Calculations on Nb4AlSiC2 (space group P-6m2, no. 187) with r2SCAN yield an energy above the convex hull of 76 meV atom⁻¹, an E_coh per atom of 6.75 eV atom⁻¹, a DOS at EF of 0.29 per eV per atom, a Sommerfeld constant without mass enhancement of 5.52 mJ/(mol K²) and a density ρ of 6.57 g/cc.

Calculations on IrNiO4(001) (space group P2/c, no. 13) (film 5.0 angstroms in thickness) with PBEsol+DMFT yield an electronic heat capacity coefficient of 61.74 mJ/(mol K²).

Calculations on Sr2ScAg3Sb4 (space group P-4m2, no. 115) with r²SCAN+rVV10 yield an energy above the convex hull of 133 meV atom⁻¹, an E_coh per atom of 3.49 eV atom⁻¹, a DOS at EF of 0.41 per eV per atom, a Sommerfeld constant without mass enhancement of 9.7 mJ/(mol K²), a density ρ of 6.42 g/cc and a formation enthalpy with spin-orbit coupling of -0.614 eV atom⁻¹.

With r2SCAN, we obtain for Ca3Fe4Ga4 (space group I-43m, no. 217) an energy above the convex hull of 137 meV atom⁻¹, an E_coh per atom of 3.52 eV atom⁻¹, a DOS at EF of 0.64 per eV per atom, a Sommerfeld constant without mass enhancement of 16.5 mJ/(mol K²) and a density ρ of 4.80 g/cc.

With r2SCAN, we obtain for TiNb (space group Pmma, no. 51) an energy above the convex hull of 53 meV atom⁻¹, an E_coh per atom of 5.51 eV atom⁻¹, a DOS at EF of 1.42 per eV per atom, a Sommerfeld constant without mass enhancement of 6.68 mJ/(mol K²) and a density ρ of 6.60 g/cc. As measured, Ti0.5Nb0.5 (alloy, Im-3m) has a Sommerfeld coefficient of 10.76 mJ/(mol K²) (low-temperature specific heat).

With r2SCAN, we obtain for Hf3Mn2Ga6 (space group Pmmn, no. 59) an energy above the convex hull of 0.0 meV atom⁻¹, an E_coh per atom of 4.33 eV atom⁻¹, a DOS at EF of 0.49 per eV per atom, a Sommerfeld constant without mass enhancement of 12.8 mJ/(mol K²), a density ρ of 9.73 g/cc and a formation enthalpy with spin-orbit coupling of -0.463 eV atom⁻¹.

With PBEsol+DMFT, we obtain for V5Co (space group Cmmm) an electronic heat capacity coefficient of 17.394 mJ/(mol K²).

With r2SCAN, we obtain for SrLa4In5 (space group P4/mmm, no. 123) an energy above the convex hull of 26 meV atom⁻¹, an E_coh per atom of 3.57 eV atom⁻¹, a DOS at EF of 0.49 per eV per atom, a Sommerfeld constant without mass enhancement of 11.5 mJ/(mol K²) and a density ρ of 6.42 g/cc.

With r2SCAN, we obtain for Zr4ZnC2Sb (space group P-6m2, no. 187) an energy above the convex hull of 116 meV atom⁻¹, an E_coh per atom of 5.99 eV atom⁻¹, a DOS at EF of 0.51 per eV per atom, a Sommerfeld constant without mass enhancement of 9.68 mJ/(mol K²), a density ρ of 6.83 g/cc and a formation enthalpy with spin-orbit coupling of -0.739 eV atom⁻¹.

Calculations on Ni3In2Se2 shandite (under biaxial strain of +2% in the (0001) plane, other dimensions fixed) with PBEsol+DMFT yield an electronic heat capacity coefficient of 10.423 mJ/(mol K²).

Calculations on VMo2NiP4 (space group P-3m1) with r2SCAN yield an energy above the convex hull of 4 meV atom⁻¹, an E_coh per atom of 4.98 eV atom⁻¹, a DOS at EF of 0.34 per eV per atom, a Sommerfeld constant without mass enhancement of 6.40 mJ/(mol K²) and a density ρ of 6.42 g/cc.

With PBEsol+DMFT, we obtain for LiCo3C (space group Pm-3m, no. 221) an electronic heat capacity coefficient of 60.70 mJ/(mol K²).

With PBEsol+DMFT, we obtain for LaYMn2Co2P4 (space group C222, no. 21) an electronic heat capacity coefficient of 12.69 mJ/(mol K²).

Calculations on SrHfPt2Al (space group I-4m2, no. 119) with r2SCAN yield an energy above the convex hull of 68 meV atom⁻¹, an E_coh per atom of 5.62 eV atom⁻¹, a DOS at EF of 0.72 per eV per atom, a Sommerfeld constant without mass enhancement of 8.50 mJ/(mol K²), a density ρ of 10.53 g/cc and a formation enthalpy with spin-orbit coupling of -0.990 eV atom⁻¹.

Calculations on MgMo2O4 (space group Fd-3m, no. 227) (P = 9 GPa) with PBEsol+DMFT yield an electronic heat capacity coefficient of 3.948 mJ/(mol K²).

Calculations on Ca5In2Ga2 (space group Cmce) with r2SCAN yield an energy above the convex hull of 95 meV atom⁻¹, an E_coh per atom of 2.75 eV atom⁻¹, a DOS at EF of 0.52 per eV per atom, a Sommerfeld constant without mass enhancement of 10.98 mJ/(mol K²) and a density ρ of 3.57 g/cc.

Calculations on Y2IrAs (space group Amm2, no. 38) with r2SCAN yield an energy above the convex hull of 115 meV atom⁻¹, an E_coh per atom of 5.78 eV atom⁻¹, a DOS at EF of 0.26 per eV per atom, a Sommerfeld constant without mass enhancement of 2.44 mJ/(mol K²), a density ρ of 8.42 g/cc and a formation enthalpy with spin-orbit coupling of -1.208 eV atom⁻¹.

With r2SCAN, we obtain for Y2Pd14B5 (space group I41/amd) an energy above the convex hull of 51 meV atom⁻¹, an E_coh per atom of 5.07 eV atom⁻¹, a DOS at EF of 0.33 per eV per atom, a Sommerfeld constant without mass enhancement of 16.2 mJ/(mol K²) and a density ρ of 9.89 g/cc.

With r2SCAN, we obtain for Y2AuGa3 (space group P3m1, no. 156) an energy above the convex hull of 29 meV atom⁻¹, an E_coh per atom of 4.18 eV atom⁻¹, a DOS at EF of 0.20 per eV per atom, a Sommerfeld constant without mass enhancement of 2.82 mJ/(mol K²), a density ρ of 7.79 g/cc and a formation enthalpy with spin-orbit coupling of -0.833 eV atom⁻¹.

With PBEsol+DMFT, we obtain for MoPt2 (space group Immm, no. 71) (under biaxial strain of -1.6% in the (100) plane) an electronic heat capacity coefficient of 4.752 mJ/(mol K²).

Calculations on SrCaRu2O6 (space group P4/mmm) with PBEsol+DMFT yield an electronic heat capacity coefficient of 69.27 mJ/(mol K²).

Calculations on Pr3HfAs2F7 (space group P-3, no. 147) with a learned potential, harmonic, at constant volume, on a structure that the potential relaxed and DFT didn't yield a constant-volume heat capacity CV at 298 K (MLIP, harmonic approximation) of 290 J/(mol K).

With PET-MAD, harmonic, at constant volume, on a structure that the potential relaxed and DFT didn't, we obtain for HfGeF8 (space group Cccm, no. 66) a constant-volume heat capacity CV at 298 K (MLIP, harmonic approximation) of 199 J/(mol K).

Calculations on Ba2ScAs2 (space group Ibam, no. 72) with r²SCAN+rVV10 yield an energy above the convex hull of 35 meV atom⁻¹, an E_coh per atom of 4.28 eV atom⁻¹, a DOS at EF of 0.41 per eV per atom, a Sommerfeld constant without mass enhancement of 4.90 mJ/(mol K²) and a density ρ of 4.85 g/cc.

With PBEsol+DMFT, we obtain for TaRh (space group Pmma, no. 51) an electronic heat capacity coefficient of 4.210 mJ/(mol K²).

With r²SCAN+U, we obtain for NiSn(PO4)2 (space group P2_1/m, no. 11) a 50 K vibrational entropy of 10 J/(mol K), a 100 K vibrational entropy of 42 J/(mol K), a 200 K vibrational entropy of 119 J/(mol K), a 298 K vibrational entropy of 187 J/(mol K), a 600 K vibrational entropy of 347 J/(mol K) and a 1000 K vibrational entropy of 486 J/(mol K).

With r2SCAN, we obtain for Sc4NS3 (space group Cmmm, no. 65) an energy above the convex hull of 71 meV atom⁻¹, an E_coh per atom of 5.79 eV atom⁻¹, a DOS at EF of 0.37 per eV per atom, a Sommerfeld constant without mass enhancement of 7.04 mJ/(mol K²) and a density ρ of 3.73 g/cc.

Calculations on Mn2Co21B6 (space group Fm-3m, no. 225) with r2SCAN yield a volume V at T = 300 K of 9.88 Å^3/atom, a theoretical density at a temperature of 300 K of 8.19 g/cc, a B_static of 207 GPa, a modulus of hydrostatic compression at a temperature of 0 K of 202 GPa, a modulus of hydrostatic compression at a temperature of 300 K of 197 GPa and an isobaric heat capacity at 300 K of 658 J/(mol K).

With PET-OMAD-S (machine-learned potential), we obtain for EuGe2-type barium silicide (BaSi2) a standard entropy at 298.15 K of 96.81 J/(mol K).

Calculations on ZnB2Se4 (space group I-4, no. 82) with a learned potential, harmonic, at constant volume, on a structure that the potential relaxed and DFT didn't yield a constant-volume heat capacity CV at 298 K (MLIP, harmonic approximation) of 143.5 J/(mol K).

With r2SCAN, we obtain for TaRuB (space group Pmma) an energy above the convex hull of 15 meV atom⁻¹, an E_coh per atom of 7.48 eV atom⁻¹, a DOS at EF of 0.53 per eV per atom, a Sommerfeld constant without mass enhancement of 3.72 mJ/(mol K²), a density ρ of 13.41 g/cc and a formation enthalpy with spin-orbit coupling of -0.672 eV atom⁻¹.

With r2SCAN, we obtain for BaZn2SnSi (space group I4mm, no. 107) an energy above the convex hull of 36 meV atom⁻¹, an E_coh per atom of 2.96 eV atom⁻¹, a DOS at EF of 0.18 per eV per atom, a Sommerfeld constant without mass enhancement of 2.15 mJ/(mol K²), a density ρ of 5.96 g/cc and a formation enthalpy with spin-orbit coupling of -0.375 eV atom⁻¹.